First-principles data

Within DFT (PBEsol), monoclinic Cu2CdGeSTe3 (Cm) is found to have a unit cell volume (Z = 2) of 408.7 Å³ and a volume per atom of 25.54 Å³. orthorhombic ZrSnO4 (Cmmm) was studied in DFT (PBEsol), where its volume of the conventional unit cell (Z = 2) equals 150.0 Å³. Within r2SCAN+U, hexagonal AgFeOF2 (P63/mmc) is found to have a unit cell volume (10 atoms) of 132.8 Å³ and a volume per atom of 13.28 Å³. Within r2SCAN meta-GGA, rhombohedral TiMoCo4 (R-3m) (remark: doubtful) is found to have a volume of the conventional unit cell (hexagonal axes, Z = 6) of 446.6 Å³. Within r2SCAN meta-GGA, tetragonal GeO2 (I-42d) is found to have a cell volume V (12 atoms) of 192.0 Å³. Sc5RuZn4 (P4/mmm) was studied in r2SCAN meta-GGA, where its conventional cell volume equals 180.5 Å³ and its number of atoms in the cell equals 10. BaSrTlInI6 (R3) was studied in r2SCAN meta-GGA, where its unit-cell volume (hexagonal axes) equals 1501 Å³ and its number of atoms in the cell equals 30. Within r2SCAN meta-GGA, Pb2GeSiTe8 (C2/m) is found to have a volume of the unit cell (24 atoms) of 836.5 Å³ and a volume per atom of 34.85 Å³. Within CHGNet 0.3.0 (machine-learned potential), Al3BP4 (P-43m) is found to have a cell volume (Z = 1) of 148.4 Å³ and a volume per atom of 18.55 Å³. tetragonal CePt2Si2 (P4/nmm) was studied in DFT (PBE), where its unit cell volume (10 atoms) equals 178.2 Å³. Within DFT (PBEsol), Ti2FeCo2 (Immm) is found to have a cell volume V (10 atoms) of 127.4 Å³. Within r2SCAN+rVV10, trigonal RbPa3O8 (P-3m1) is found to have a unit-cell volume of 355.7 Å³ and a number of formula units Z of 2.